compound; space group; method; adsorption energy of H by RPBE [eV]; adsorption energy of N by RPBE [eV]; adsorption energy of H less that of N by RPBE [eV]
tetragonal Nb5Ga3; I4/mcm; RPBE; -1.03; -2.37; 1.34